We ran r2SCAN on CrSrO<sub>4</sub> (P2<sub>1</sub>/c) (300 K) and found that its lattice thermal conductivity is 1.4 W/(m K), its isotopically pure lattice thermal conductivity is 1.4 W/(m K), its lattice thermal conductivity in 100 nm grains is 1.3 W/(m K), its lattice thermal diffusivity is 0.67 mm²/s, its isochoric heat capacity is 2.14 MJ/(m³ K) and its heat capacity weighted anharmonic linewidth percent of frequency is 4.1.
When Nd2Tc2O7 (Fd-3m) (at 600 K) is calculated with r2SCAN, the lattice thermal conductivity is 2.3 W/(m K), the isotopically pure lattice thermal conductivity is 2.3 W/(m K), the lattice thermal conductivity in 100 nm grains is 1.8 W/(m K), the lattice thermal diffusivity is 0.76 mm²/s, the isochoric heat capacity is 2.99 MJ/(m³ K) and the heat capacity weighted anharmonic linewidth percent of frequency is 6.9.
When TmPS (Pnma) (600 K) is calculated with r2SCAN, the lattice thermal conductivity (a) is 3.8 W/(m K), the lattice thermal conductivity (b) is 4.0 W/(m K) and the lattice thermal conductivity (c) is 1.5 W/(m K).
When PbLa3VO8 (Cmcm) (at 300 K) is calculated with r2SCAN, the lattice thermal conductivity (a) is 3.1 W/(m K), the lattice thermal conductivity (b) is 1.2 W/(m K) and the lattice thermal conductivity (c) is 2.5 W/(m K).